Simulation summary

Formula, Space group, Method, Remark, Total spin moment [μB per formula unit]
PdCuTe3, C2/m, r2SCAN+rVV10, -, 0.00
MoCrLaO6, C2/c, r2SCAN+U, -, 0.00
Co2PtNi2, I4/mmm, r2SCAN+rVV10, -, 5.54
Y2SnTe7, I4/mmm, optB86b-vdW, -, 0.00
TaInS2, P-6m2, PBE, -, 0.00
Cs3I2Cl3, P4/mmm, r2SCAN+rVV10, -, 0.00
orthorhombic calcium ferrate(IV), -, r2SCAN+rVV10, the magnetic order is undecided, 3.82
CaCsIBr2, P4/mmm, PBE, -, 0.00
PtTi3, Pm-3n, PBE, -, 0.00
ZrCo6Zn5, Cmmm, r²SCAN, -, 0.00
LuLi3F6, Pmn2_1, r²SCAN, -, 0.00
Co2Sr2O5, Ima2, vdW-DF3-opt2, -, 1.21
TlTe2, P-3m1, r2SCAN+rVV10, -, 0.00
Cu2CeSi2, I4/mmm, r²SCAN, -, 0.00
Mn2RuGa, F-43m, r²SCAN, -, 0.00
UFr3F7, Cm, r2SCAN+U, -, 2.00
WTl2CsBr8, P2/m, r2SCAN+U+rVV10, -, 0.00
MnSr2LiH6, Fm-3m, PBE, -, 0.00
Ga2Mn2O7, Fd-3m, r2SCAN+U, -, 6.00
Mn2PtPd, Pmmm, MS1, not the ground state, 8.97
ScInSe2, R-3m, r2SCAN+rVV10, -, 0.00
GeMoO5, P4/n, r2SCAN+U, -, 0.00
Ni2TlCs3Te4, Cmcm, r²SCAN, -, 0.00
barium bromate (Ba(BrO3)2), Fdd2, HSE06, -, 0.00